Q: What does rev-vdW-DF2 give for Li_Ge in GeS2 [P42/nmc] (1 in 8) (remark: doubtful)?
A: The k (589 nm) is 0.383 and the k (193 nm) is 1.833.